Simulation summary

titanium nickel tin antimonide (Ti₁₀NiSnSb₄) (space group I422); r2SCAN; plasma frequency: 1.92 eV; square root of the mean-square Fermi velocity: 1.82 ×10⁵ m/s; electrical resistivity times electron MFP: 27.0 ×10⁻¹⁶ Ω m²; lowest free-carrier plasma energy: 1.36 eV; largest principal value of ωp: 2.70 eV; electrical resistivity times electron mean free path (ρ·λ) for transport along the best axis: 15.0 ×10⁻¹⁶ Ω m²
Y-Ag-Al compound YAg₅Al₇ (space group Imm2); r2SCAN; plasma frequency: 4.60 eV; square root of the mean-square Fermi velocity: 7.56 ×10⁵ m/s; electrical resistivity times electron MFP: 18.5 ×10⁻¹⁶ Ω m²; lowest free-carrier plasma energy: 4.08 eV; largest principal value of ωp: 5.12 eV; electrical resistivity times electron mean free path (ρ·λ) for transport along the best axis: 15.5 ×10⁻¹⁶ Ω m²